Calculated properties

At the r²SCAN level, LaZnPO (P4/nmm) (at 600 K) shows a median speed (heat carriers along the best direction) of 2.0 km/s and a median lifetime (heat carriers along the best direction) of 5.1 ps.
According to r2SCAN+rVV10, Cs2CePu2Se6 (C2/m) has a magnetisation of 0.29 T.
At the HSE level, CsNaNpBr6 (P-31c) shows a theoretical band gap of 3.25 eV.
At the r2SCAN+U level, BaLaNiNbO6 (P1) shows a hole mass (at 21° from [01−1]) of 3.3 m_e, a hole mass (at 23° from the normal to the ab plane) of 4.4 m_e and a hole mass (at 21° from the normal to the bc plane) of 5.9 m_e.
At the r2SCAN+rVV10 shifted to the HSE06 gap level, SiCl2 (C2/c) shows a refractive index at 589 nm (nearly perpendicular to the bc plane) of 1.81, a refractive index at 589 nm (along b) of 1.81 and a refractive index at 589 nm (at 5° from c) of 1.83.
According to PBEsol+DMFT, Hf4NiZn (Cmmm) has a largest lasting moment of a d shell in the paramagnet of 0.083 μB, a largest instantaneous moment of a d shell of 1.027 μB and a mass enhancement of the quasiparticles of 1.057.
According to r²SCAN, MgZrZn11 (C2/m) has an elastic constant (C44) of 80.1 GPa, an elastic constant (C55) of 71.7 GPa, an elastic constant (C66) of 69.6 GPa, an elastic constant (C15) of -0.1 GPa, an elastic constant (C25) of -3.8 GPa and an elastic constant (C35) of 1.2 GPa.
According to r²SCAN, a (10-1)-oriented surface of Sr2HoRuO6 (P21/c) (O-terminated, with O and O beneath) has a surface energy of 1.36 J/m².